Calculated properties

Q: What does GGA-PBEsol give for a Ru-for-Rh substitution in intermetallic RhPd2 (I4/mmm, tetragonal) (1 of 9 replaced) (remark: doubtful)?
A: The total magnetic moment per cell is 7.122 μ_B.